First-principles data

With DFT (r2SCAN), we obtain for the Sc-Pd-Al compound Sc3Pd12Al (space group P4/mmm, no. 123) a density of states at the Fermi level of 0.63 per eV per atom.
Calculations on the actinium iridium sulfide Ac4Ir2S (space group R-3m, no. 166) with r2SCAN+rVV10 yield a Fermi-level density of states g(E_F) in the presence of SOC of 0.16 per eV per atom.
With DFT (r2SCAN), we obtain for the strontium silver manganese sulfide SrAg2MnS4 (space group I-42m, no. 121) a mean Bader charge on silver atoms of 0.48 e, a mean Bader charge on strontium atoms of 1.57 e, a mean Bader charge on manganese atoms of 1.25 e and a mean Bader charge on sulfur atoms of -0.94 e.
Calculations on conduction electrons in strontium platinum titanium oxide Sr2PtTiO6 (space group I4/m, no. 87) with HSE06+SOC yield a (PF/τ)_max (300 K) of 19 ×10¹⁰ W/(m K² s), a (PF/τ)_max (600 K) of 54 ×10¹⁰ W/(m K² s) and a (PF/τ)_max (900 K) of 88 ×10¹⁰ W/(m K² s).
With DFT-PBEsol, we obtain for CdIn2GeO6 (space group R-3, no. 148) a hole effective mass m_h* harmonically averaged over directions of 1.625 m0, a Voigt–Reuss–Hill shear modulus of 63.58 GPa, a modulus of elasticity (Hill average) of 166.1 GPa, an elastic stiffness coefficient c11 of 280.9 GPa and an elastic stiffness coefficient c12 of 134.6 GPa.
With DFT (r2SCAN), we obtain for BiO2 (dibismuth tetroxide) (space group I4/m, no. 87) a Bi 6s PDOS at E_F (states/eV/Bi atom) of 0.33, a Bi 6p PDOS at E_F (states/eV/Bi atom) of 0.043 and an O 2p PDOS at E_F (states/eV/O atom) of 0.43.
Calculations on WVO4 (space group I41md) with rMGGAC yield a DOS within ~0.4 eV of E_F of 0.349 states/eV per atom.
With r2SCAN+rVV10, we obtain for a C12H10Cl3N2Sb(001) slab (space group P-1, no. 2) (Cl-terminated, with 5 H beneath) a surface energy γ of 0.1 J m-2.
With DFT (r2SCAN), we obtain for L10 PtHg a width of the hyperbolic frequency range of 0.00 eV and a mean interband ε″ (800–2500 nm) of 12.
With r2SCAN+D3(BJ), we obtain for an isolated sheet of Nb2WS5Se (space group Cm, no. 8) (N = 2 layers) a cleaving energy of 0.5 J m-2.
Calculations on the strontium palladium antimonide Sr2PdSb2 (space group C2/m, no. 12) with r2SCAN+rVV10 yield a density of states at the Fermi level of 0.32 per eV per atom.
Calculations on C5H4Br2OS2 (space group C2/c) with r2SCAN+D3(BJ) (remark: without LO-TO splitting) yield a highest optical phonon frequency at Γ of 3196 cm^-1.
With hybrid DFT (HSE06), we obtain for Fe migration by the interstitial mechanism in ZnO (wurtzite, charge +3, unpaired electrons: 5) (remark: In r2SCAN a form with the displaced host atom further from the guest, or the host further rearranged, lies up to 0.3 eV below the lowest compact form; this method missed its lab check) a migration energy barrier E_m within the (0 0 1) plane of 1.21 eV.
With DFT (r2SCAN), we obtain for a Ti3C2O(131) slab (space group C2/m, no. 12) (Ti3C2O-terminated, with Ti3C2O beneath) a direction-averaged surface stress (tensile positive) of 3.4 N/m.
Calculations on 155Gd Mössbauer spectroscopy of Gd-Ga compound GdGa2 (space group P6/mmm, no. 191) with DFT (r2SCAN) yield a Gd Mössbauer isomer shift with respect to a source in SmPd3 of 0.59 mm/s, a Gd Mössbauer quadrupole coupling constant e²qQ of 1.47 mm/s, a V_zz(Gd) of 3.33 ×10²¹ V/m² and an asymmetry parameter η of the Gd EFG tensor of 0.16.
With DFT (r2SCAN), we obtain for BaSrCdSb2 (space group Cmc21) an average volume per atom of 36 Å³/atom.
With DFT (r2SCAN), we obtain for In12GeBi3 (space group P4/mmm, no. 123) an unscreened plasma energy of the conduction electrons of 7.27 eV, a minimum unscreened plasma energy over polarizations of 7.19 eV, an energy of the lowest plasmon mode of 11.27 eV, a LSPR quality factor −ε′/ε″ (λ = 633 nm) of 1.2, a solar absorptance α_s (opaque) of 16 % and a visible transmittance T_vis at a film thickness of 10 nm of 13 %.
Calculations on a P-3m1 ZrS2(0001)/R-3m CdCN2(11-20) stack with r2SCAN+rVV10 with HSE06 band edges yield a VBM of ZrS2 relative to CdCN2 of -0.676 eV and a CBM of ZrS2 relative to CdCN2 of -2.60 eV.
Calculations on the rubidium manganese fluoride Rb2MnF5 (space group P4/mmm, no. 123) with PBEsol+DMFT (remark: not the ground state) yield a highest long-lived on-site d-electron moment in the paramagnetic (PM) phase of 3.915 μ_B and a largest unscreened (instantaneous) d-shell local moment of 3.966 μ_B.
With PBE0, we obtain for fluorite terbium(IV) oxide (4f in valence) (remark: in its own antiferromagnetic order) a magnetic moment per atom of 0.0 μB/atom.
With DFT (r2SCAN), we obtain for Na3SnSi3O9F (space group C2/m, no. 12) an energy above the convex hull of 0.0 meV per atom, a cohesive energy E_c of 5.44 eV atom⁻¹, a density of 3.23 g/cc and an energy of formation including the spin-orbit interaction of -2.675 eV atom⁻¹.
Calculations on the strontium indium nitride SrIn2N2 (space group P6_3/mmc, no. 194) with r2SCAN+D3(BJ)+SOC yield a computed direct gap E_g,dir of 0.704 eV.
With DFT (r2SCAN), we obtain for the (0001) surface of η-TiNi3 (space group P63/mmc) (ending in TiNi3 over TiNi3) an average surface energy of 2.43 J m-2 and a mean tensile surface stress τ (in-plane average) of 2.2 N/m.
With DFT (r2SCAN), we obtain for ordered Ni2Ga0.5Al0.5 (space group C2/m, no. 12) a size of the Al NMR quadrupolar coupling C_Q of 2.18 MHz and a frequency of the uppermost Al NQR line of 0.645 MHz.
With DFT (r2SCAN), we obtain for the (101) surface of ScRh4In3 (space group I4/mmm) (ending in half a plane of Rh over In, Rh and Sc) a WF of 4.3 eV.
With DFT (r2SCAN), we obtain for the cesium samarium molybdenum oxide CsSmMo2O8 (space group P-3m1, no. 164) a V_zz(Cs) of -4.70 ×10²¹ V/m², an asymmetry parameter η of the Cs EFG tensor of 0.00, a size of the Cs NMR quadrupolar coupling C_Q of 0.390 MHz, a frequency of the uppermost Cs NQR line of 0.083 MHz, a V_zz(Mo) of 1.30 ×10²¹ V/m² and an asymmetry parameter η of the Mo EFG tensor of 0.00.
With r2SCAN+SOC, we obtain for holes in InSbS (space group C2/m, no. 12) (remark: The undoped crystal's own electrons and holes change the coefficient by 10 μV/K or more up to 10¹⁸ per cm³ at 900 K, and the second set's often at heavier doping and lower temperature too. Those values hang on the gap, and on giving electrons and holes the same relaxation time. r2SCAN usually makes a gap too narrow. HSE06 gives these bands a gap of 1.34 eV) a thermoelectric power at 300 K and a carrier density of 1e+18 cm⁻³ of 485 uV/K, a thermoelectric power at 300 K and a carrier density of 1e+19 cm⁻³ of 290 uV/K, a thermoelectric power at 300 K and a carrier density of 1e+20 cm⁻³ of 119 uV/K and a thermoelectric power at 300 K and a carrier density of 1e+21 cm⁻³ of 34 uV/K.
With r2SCAN+rVV10 with HSE06 band edges, we obtain for the point defect Br(S) in HfS3 (hafnium trisulphide) (space group P2_1/m, no. 11) (at (0.74, 0.25, 0.45) on a 2e lattice site) (remark: further charges may be stable) a (0/+1) defect level above the top of the valence band of 1.87 eV and a (0/+1) defect level below the bottom of the conduction band of 0.10 eV.
With hybrid DFT (HSE06), we obtain for LaZnPN (space group R3m) an enthalpy of formation of -0.7 eV atom⁻¹.
With DFT (r2SCAN), we obtain for Bi2O3 (bismuth sesquioxide) (space group R3, no. 146) an enthalpy of formation of -1.1 eV atom⁻¹. Experiment gives Bi2O3 (P21/c) a formation enthalpy of -573.9 kJ/mol.
Calculations on CuPtSbSe3 (space group P2_12_12_1, no. 19) with r2SCAN+SOC yield an electronic band gap at the r2SCAN+SOC level of 0.50 eV.
With DFT (r2SCAN), we obtain for Sc2Se3 (scandium sesquiselenide) (space group R-3, no. 148) a m_e* (DOS) of 6.6 m0, a N_C (300 K) of 4.3e+20 per cm³, an energy distance from the lowest conduction band to the next of 0.27 eV, a hole effective mass of 0.50 m0, a valence-band density-of-states effective mass of 0.89 m0 and a N_v at 300 K of 2.1e+19 per cm³.